compound & space group & method & remark & result \\
\hline
Al2CdO4 & No. 111 & LDA & - & conventional cell volume (Z = 1) 88.84 Å³ \\
ordered Sn0.2Si0.3Ge0.5 & No. 160 & HSE06 & - & conventional cell volume (hexagonal axes, 30 atoms) 725.3 Å³ \\
Ac3La & No. 221 & PBEsol & - & conventional cell volume 160.6 Å³; number of atoms in the cell 4 \\
ordered TiMnFeGe0.5Si0.5 & No. 115 & r2SCAN & - & conventional cell volume 106.2 Å³; number of atoms in the cell 8 \\
LuNa3F6 & No. 8 & r²SCAN+rVV10 & - & conventional cell volume 254.0 Å³; number of formula units Z 2 \\
TiHfPbSrO6 & No. 47 & PBEsol & - & conventional cell volume (10 atoms) 129.7 Å³ \\
ZnCuNb & No. 63 & MACE-MPA-0 (machine-learned potential) & - & conventional cell volume (Z = 4) 179.9 Å³ \\
Ir2ErSi2 & No. 139 & r2SCAN & - & conventional cell volume (Z = 2) 163.3 Å³ \\
AlCu3Pt & No. 44 & PBEsol & - & conventional cell volume 126.1 Å³; number of atoms in the cell 10; volume per atom 12.61 Å³ \\
Bi2TeSeS & No. 12 & PET-OMat-S+D3(BJ) (machine-learned potential) & - & conventional cell volume (20 atoms) 582.7 Å³ \\
Cr2Pt9Sb & P4/mmm & r2SCAN & - & conventional cell volume (Z = 1) 185.0 Å³ \\
ordered AlW0.5Mo0.5 & No. 225 & EAM (force field) & - & conventional cell volume (16 atoms) 260.5 Å³ \\
NbHg2F6 & No. 162 & r²SCAN+D3(BJ)-ATM & - & conventional cell volume (Z = 1) 148.0 Å³; volume per atom 16.45 Å³ \\
GaCuSeS & No. 25 & HSE06 & - & conventional cell volume 81.80 Å³; number of atoms in the cell 4 \\
KLaSiC4N8 & No. 18 & r2SCAN & - & conventional cell volume 497.7 Å³; number of atoms in the cell 30 \\
InLaSb2Te6 & No. 44 & HSE06 & - & conventional cell volume (20 atoms) 669.4 Å³ \\
Ga3InSe4 & No. 8 & rev-vdW-DF2 & - & conventional cell volume 418.8 Å³; number of formula units Z 2 \\
InS & No. 58 & LDA & doubtful: it relaxed to a cell whose proportions differ from the given one's by over 8% & conventional cell volume (Z = 4) 179.5 Å³; volume per atom 22.44 Å³ \\
SnSi2S6 & No. 43 & r²SCAN+rVV10 & - & conventional cell volume (72 atoms) 1809 Å³; volume per atom 25.12 Å³ \\
chalcopyrite BeSiN2 & - & r2SCAN & - & conventional cell volume 133.4 Å³; number of formula units Z 4; volume per atom 8.338 Å³ \\
IrRuEuGe2 & No. 22 & r2SCAN & - & conventional cell volume 368.2 Å³; number of formula units Z 4 \\
PON & No. 119 & r2SCAN & - & conventional cell volume 314.2 Å³; number of formula units Z 8 \\
LiHNb2O6 & No. 146 & PBE & - & conventional cell volume (hexagonal axes) 299.3 Å³; number of formula units Z 3 \\
Al3CuCa2 & No. 166 & rev-vdW-DF2 & - & conventional cell volume (hexagonal axes) 361.9 Å³; number of atoms in the cell 18; volume per atom 20.11 Å³ \\